Simulation summary

1. Ti$_6$Pd$_{16}$Be$_7$ (Fm$\bar{3}$m): LDA unit cell volume 1503 Å³, number of formula units Z 4
2. K$_2$SeBr$_3$I$_3$ (R3m): PBEsol unit cell volume (hexagonal axes, Z = 3) 954.4 Å³
3. MgMoO$_4$ (I4$_1$/amd): MACE-MPA-0 (machine-learned potential) unit cell volume (Z = 4) 314.2 Å³
4. beta-brass (CuZn) (Pm$\bar{3}$m): vdW-DF cell volume (2 atoms) 27.38 Å³
5. V2MoSe4Te2 (P-6m2): r²SCAN+rVV10 unit cell volume (Z = 1) 206.6 Å³
6. K$_5$Mo$_3$Re$_8$O$_{31}$ (Amm2): r²SCAN unit cell volume (94 atoms) 1156 Å³, volume per atom 12.30 Å³
7. Bi$_3$O$_2$S$_2$Cl (P4/nmm): r²SCAN+rVV10 cell volume 327.8 Å³, number of formula units Z 2, volume per atom 20.49 Å³
8. In4SeS3 (Pm): PBEsol unit cell volume 188.6 Å³, number of atoms in the cell 8
9. MgO (R3m): LDA volume of the unit cell (hexagonal axes, 24 atoms) 277.2 Å³
10. TiSbCO$_5$ (P2$_1$/c): r²SCAN+U+rVV10 volume of the conventional unit cell (32 atoms) 402.2 Å³
11. BaAlF$_6$ (Fm$\bar{3}$m): TPSS unit cell volume 684.6 Å³, number of formula units Z 4, volume per atom 21.39 Å³
12. Ba2LaTaO6 (R-3): PET-OMAD-S (machine-learned potential) unit cell volume (hexagonal axes, 30 atoms) 483.9 Å³